DFT results

Ba₂InGe (P2₁/m, no. 11); DFT (r2SCAN); C46 5.0 GPa
Sr₃Pd₂Ge₄ (C2/m, no. 12); DFT (r2SCAN); C11 87.6 GPa; C12 45.9 GPa; C13 44.4 GPa; C22 112 GPa; C23 51.7 GPa; C33 99.0 GPa
La4GeAsS2 (P2/m); r2SCAN+rVV10; C46 20.0 GPa
Y4MgSe7 (Cm); r2SCAN+rVV10; C44 26.0 GPa; C55 26.0 GPa; C66 44.0 GPa; C15 -2.9 GPa; C25 2.2 GPa; C35 -4.0 GPa
ScHfCoNi (F4̄3m, no. 216); DFT (r2SCAN); C11 222 GPa; C12 79.2 GPa; C44 65.8 GPa
Ba₇Nb(BO₃)₆ (R3̄, no. 148); DFT (r2SCAN); C15 3.4 GPa
La5Mg4Al (P4/mmm); DFT (r2SCAN); C11 48.9 GPa; C12 31.4 GPa; C13 29.2 GPa; C33 47.3 GPa; C44 36.8 GPa; C66 38.2 GPa
Nb2PdSe6 (C2/m); r2SCAN+rVV10; C46 -4.8 GPa
Ba₂Ga₂SiO₇ (P2₁, no. 4); DFT (r2SCAN); C11 141 GPa; C12 63.6 GPa; C13 62.3 GPa; C22 163 GPa; C23 73.5 GPa; C33 161 GPa
PdCuSb₂ (P3̄m1, no. 164); DFT (r2SCAN); C11 132 GPa; C12 91.2 GPa; C13 68.9 GPa; C33 166 GPa; C44 31.8 GPa; C14 -0.1 GPa
C₁₄H₂₆N₂O₁₂Zn (P1̄, no. 2); r2SCAN+rVV10; C44 28.4 GPa; C55 5.7 GPa; C66 4.1 GPa; C14 -5.5 GPa; C15 1.9 GPa; C16 0.9 GPa
FeZn3 (Pm-3m); DFT (r2SCAN); C11 168 GPa; C12 96.0 GPa; C44 79.0 GPa
Sc₃Zn₇Al₂ (R3̄m, no. 166); DFT (r2SCAN); C11 163 GPa; C12 56.9 GPa; C13 54.1 GPa; C33 175 GPa; C44 58.3 GPa; C14 -1.2 GPa
CaB₆O₁₀ (calcium hexaborate) (P2₁/c, no. 14); DFT (r2SCAN); C44 62.7 GPa; C55 43.1 GPa; C66 30.3 GPa; C15 0.8 GPa; C25 6.1 GPa; C35 10.0 GPa
BiCuW₂O₈ (P1̄, no. 2); DFT (r2SCAN); C11 162 GPa; C12 86.4 GPa; C13 49.2 GPa; C22 220 GPa; C23 77.5 GPa; C33 109 GPa
Sc₂Zn₃Ga₃ (Pmmm, no. 47); DFT (r2SCAN); C44 69.4 GPa; C55 72.1 GPa; C66 67.7 GPa